Calculations on RaOsF6 in R-3m with HSE06 hybrid DFT yield a calculated smallest direct gap of 2.30 eV. Calculations on Na<sub>3</sub>PuV<sub>2</sub>Se<sub>6</sub> in C2/m with r2SCAN meta-GGA yield a magnetic moment on the plutonium atom of 4.47 μ_B and a magnetic moment on the vanadium atom of 2.15 μ_B. With r2SCAN meta-GGA, we obtain for Ti<sub>5</sub>FeRh<sub>4</sub> in P4/mmm a real part of the dielectric function at 633 nm of 1.0 and an imaginary relative permittivity (2nk) at 633 nm of 19. With HSE06 hybrid DFT, we obtain for the complex formed by H at an interstitial site and a Te-for-P substitution in gallium phosphide (GaP) (remark: shallow levels aren't counted) a most negative stable charge state of 0 e. Calculations on BaLaAlS<sub>4</sub> in P2<sub>1</sub>/m with vdW-DF-C09 (remark: doubtful: it includes the strain energy of another functional's geometry) yield a formation energy per atom of -2.09 eV per atom. With r2SCAN meta-GGA, we obtain for Zr9Pt11 in I4/m (remark: elastically unstable) a stiffness matrix element C<sub>11</sub> of 190 GPa, a stiffness matrix element C<sub>12</sub> of 177 GPa, a stiffness matrix element C<sub>13</sub> of 147 GPa, a stiffness matrix element C<sub>33</sub> of 246 GPa, a stiffness matrix element C<sub>44</sub> of 28.3 GPa and a stiffness matrix element C<sub>66</sub> of -5.1 GPa. Calculations on Ti<sub>2</sub>MoCo in P4/mmm with r2SCAN meta-GGA yield a net magnetic moment μ of 0.09 μ_B/atom. Calculations on K<sub>2</sub>BiNpO<sub>6</sub> in Fm-3m with r2SCAN shifted to the HSE06 gap with spin–orbit coupling yield a long-wavelength limit of the optical refractive index n<sub>∞</sub> of 2.35, an ion-clamped dielectric constant of 5.53, a refractive index at 589 nm of 2.57, a direct absorption onset at α = 1 μm⁻¹ of 2.70 eV, a calculated absorption threshold measured from the band-gap energy of 0.75 eV and a direct absorption onset at α = 10 μm⁻¹ of 2.89 eV.